chalcopyrite BeSiAs<sub>2</sub>, point defect As<sub>Si</sub> / HSE06 hybrid DFT / ε(+/0) − E<sub>v</sub> 1.18 eV / E<sub>c</sub> − ε(+/0) 0.48 eV / ε(0/-) − E<sub>v</sub> 1.60 eV / E<sub>c</sub> − ε(0/-) 0.06 eV
wurtzite-derived zinc silicon nitride, point defect V<sub>N</sub>, site 4a: 0.11 0.15 0.41 / DD-RSH-CAM (remark: further charges may be stable) / ε(3+/+) − E<sub>v</sub> 1.38 eV / E<sub>c</sub> − ε(3+/+) 4.11 eV / ε(+/0) − E<sub>v</sub> 4.20 eV / E<sub>c</sub> − ε(+/0) 1.30 eV / ε(0/-) − E<sub>v</sub> 4.57 eV / E<sub>c</sub> − ε(0/-) 0.93 eV
tetragonal ordered Mg<sub>0.5</sub>Zn<sub>0.5</sub>Te (P-4m2), point defect Zn<sub>Te</sub> / DD-RSH-CAM / ε(-/2-) − E<sub>v</sub> 2.69 eV / E<sub>c</sub> − ε(-/2-) 0.43 eV
YAM (yttrium aluminium monoclinic), point defect V<sub>O</sub>, Wyck. 4e, frac. coords [0.32, 0.72, 0.38] / HSE06 hybrid DFT (remark: further charges may be stable) / ε(2+/0) − E<sub>v</sub> 3.85 eV / E<sub>c</sub> − ε(2+/0) 2.28 eV
rhombohedral Cu<sub>6</sub>Zn<sub>3</sub>As<sub>4</sub>S<sub>12</sub> (R3), point defect Ge<sub>As</sub>, site 3a: 0 0 0.31 / r²SCAN with HSE06 band edges / ε(0/-) − E<sub>v</sub> 0.07 eV / E<sub>c</sub> − ε(0/-) 1.57 eV
wolframite-type scandium orthotantalate, point defect Cl<sub>O</sub>, Wyckoff site 4g, x = 0.24, y = 0.12, z = 0.59 / HSE06 hybrid DFT (remark: further charges may be stable) / ε(+/-) − E<sub>v</sub> 4.80 eV / E<sub>c</sub> − ε(+/-) 1.02 eV
BiScO3 (R3c), O vacancy / DD-RSH-CAM (remark: further charges may be stable) / ε(2+/0) − E<sub>v</sub> 3.10 eV / E<sub>c</sub> − ε(2+/0) 1.78 eV / ε(0/2-) − E<sub>v</sub> 3.79 eV / E<sub>c</sub> − ε(0/2-) 1.08 eV
Ti2O(PO4)2 (P-1), V on Ti's site, site 2i at 0.14 0.38 0.31 / r²SCAN with HSE06 band edges / ε(+/0) − E<sub>v</sub> 2.80 eV / E<sub>c</sub> − ε(+/0) 1.99 eV / ε(0/-) − E<sub>v</sub> 3.72 eV / E<sub>c</sub> − ε(0/-) 1.08 eV
cubic caesium potassium antimonide, point defect O<sub>Sb</sub> / r²SCAN+rVV10 with HSE06 band edges / ε(+/0) − E<sub>v</sub> 0.91 eV / E<sub>c</sub> − ε(+/0) 0.86 eV
aluminium nitride, Mg<sub>Al</sub>-Mg<sub>Al</sub> / PBE0 / ε(+/0) − E<sub>v</sub> 0.40 eV / ε(0/-) − E<sub>v</sub> 0.88 eV / ε(-/2-) − E<sub>v</sub> 1.96 eV
cubic Ca<sub>6</sub>SnO<sub>8</sub> (Fm-3m), point defect N<sub>O</sub>, Wyck. 24e, frac. coords [0.22, 0, 0] / r²SCAN with HSE06 band edges / ε(+/0) − E<sub>v</sub> 1.31 eV / E<sub>c</sub> − ε(+/0) 3.59 eV
zinc monoxide, Na<sub>Zn</sub>-V<sub>Zn</sub> / PBE0 (remark: the host may rearrange around Na_Zn–v_Zn(0)) / ε(0/2-) − E<sub>v</sub> 1.59 eV